Calculated properties

Q: What does LDA give for MnPd5As in P4/mmm (spins up-up-down)?
A: The magnetization M is 0.20 μB per atom.